formula & symmetry & theory & result \\
\hline
K2CeAcO4 & P2/m & r2SCAN+U & electron m* at 6° relative to [101] 0.55 m_0; electron m* (∥ b) 0.67 m_0; electron m* at 7° relative to [10$\bar{1}$] 0.78 m_0 \\
SrGa$_2$Se$_4$ & Cccm, no. 66 & r2SCAN+rVV10 & electron effective mass along [100] 0.32 m_0; effective mass of electrons along the crystallographic c axis 0.38 m_0; electron m* (∥ b) 0.42 m_0 \\
Li6AsP & P-6m2 & r2SCAN & conduction-band effective mass parallel to the ab plane 0.36 m_0; effective mass of electrons along the crystallographic c axis 0.25 m_0 \\
Na$_4$PmTb$_3$Te$_8$ & R$\bar{3}$m, no. 166 & r2SCAN+rVV10 & conduction-band effective mass parallel to the ab plane 0.42 m_0; effective mass of electrons along the crystallographic c axis 0.63 m_0 \\
Rb$_2$SrUS$_4$ & P2/m, no. 10 & r2SCAN+rVV10 & m$_e$* (2° from [100]) 1.7 m_0; electron m* (∥ b) 2.2 m_0 \\
LaCrTe$_3$ & Pnma, no. 62 & r2SCAN+rVV10 & electron m* (∥ b) 1.0 m_0; effective mass of electrons along the crystallographic c axis 2.4 m_0; electron effective mass along [100] 3.2 m_0 \\
CaBi$_2$F$_8$ & I4/mmm, no. 139 & r2SCAN & conduction-band effective mass parallel to the ab plane 0.47 m_0; effective mass of electrons along the crystallographic c axis 0.82 m_0 \\
Ba$_2$ZrTiN$_4$ & P4mm, no. 99 & r2SCAN & conduction-band effective mass parallel to the ab plane 0.24 m_0 \\